Computed values

Calculations on Mg2H2O (P-3m1) with r2SCAN+rVV10 yield a net moment m per formula unit of 0.00 μ_B.